{"compound": "Pb3ZrO8", "space_group": "#15", "method": "hybrid DFT (HSE06)", "net moment [μB per atom]": 0.00}
{"compound": "P63/mmc Sc2O2S(0001) on Fm-3m PbS(100)", "method": "r2SCAN+rVV10 with HSE06 band edges", "valence offset (film less substrate) [eV]": -1.34, "conduction offset (film less substrate) [eV]": 1.46}
{"compound": "Na4InPu3S8", "space_group": "#166", "method": "DFT (r2SCAN)", "net moment [μB per atom]": 0.94}
{"compound": "cubic Y2O3", "system": "pair made of an O-site vacancy and substitutional Zr on the Y site", "method": "hybrid DFT (HSE06)", "transition level above valence band (+3/+2) [eV]": 2.87, "transition level below conduction band (+3/+2) [eV]": 2.79, "transition level above valence band (+2/+1) [eV]": 3.75, "transition level below conduction band (+2/+1) [eV]": 1.91, "transition level above valence band (+1/0) [eV]": 4.95, "transition level below conduction band (+1/0) [eV]": 0.71}